Calculated properties

Within r2SCAN meta-GGA, the (10-17) surface of Ta2Nb2C3 in R-3m is found to have a work function Φ of 3.90 eV. Within r²SCAN+rVV10, rhombohedral In6GeBr8 in R-3, no. 148 is found to have an average volume per atom of 33.5 Å3/atom. Within r²SCAN with spin–orbit coupling, orthorhombic La2BaSe4 in Cmcm, no. 63 is found to have a valence-band spin-splitting energy of 0.00 meV, a spin-splitting parameter α of the valence band of 0.00 eV Å, a conduction-band spin splitting of 0.00 meV and a conduction-band spin-splitting constant α of 0.00 eV Å. Within r²SCAN+rVV10, tetragonal ordered Mg0.2Cd0.8Se in I-4, no. 82 is found to have a cv at 298 K of 0.274 kJ/(kg K).